Calculated properties

GaGeRuO<sub>6</sub> (space group P4<sub>2</sub>nm) | r2SCAN | unit cell volume (18 atoms) 180.2 Å³
Pd<sub>3</sub>YbB (space group Pm-3m) | r2SCAN | unit cell volume 78.10 Å³ | number of atoms in the cell 5 | volume per atom 15.62 Å³